compound  space group  method  result
BaCaTi2O6  Pm  PET-OMat-S (machine-learned potential)  unit cell volume 127.5 Å³; number of formula units Z 1
half-Heusler ScAuSn  -  PBEsol  unit cell volume 264.5 Å³; number of atoms in the cell 12
Ag2HfI2Cl4  P-1  r2SCAN+rVV10  unit cell volume 250.5 Å³; number of formula units Z 1
Fr2ZnF4  I4/mmm  PET-MAD-S 1.6 (machine-learned potential)  unit cell volume (14 atoms) 283.2 Å³; volume per atom 20.23 Å³
silicon dicarbodiimide  P-4n2  r2SCAN+rVV10  unit cell volume 260.0 Å³; number of atoms in the cell 14
ScWCu2C  I4/mmm  r2SCAN  unit cell volume 265.4 Å³; number of formula units Z 4
VMo5  Cmmm  WC  unit cell volume (Z = 2) 181.0 Å³; volume per atom 15.08 Å³
LaGe4C4  P-6m2  N12  unit cell volume 174.6 Å³; number of formula units Z 1
In5P3As2  R3m  AM05  unit cell volume (hexagonal axes, 30 atoms) 799.3 Å³
Sn5Te6  R-3m  r2SCAN  unit cell volume (hexagonal axes, Z = 3) 1080 Å³
Sc3UCo6Ge2  P3m1  PBEsol  unit cell volume 164.0 Å³; number of atoms in the cell 12
Ti2TaVN6  Pmn21  r2SCAN  unit cell volume (Z = 2) 183.4 Å³